First-principles data

compound; symmetry; case; theory; isomer shift against NpAl2 (Np) [mm/s]
NpSb3S6; P2_1/m, monoclinic; 237Np Mössbauer spectroscopy; r2SCAN+rVV10; 24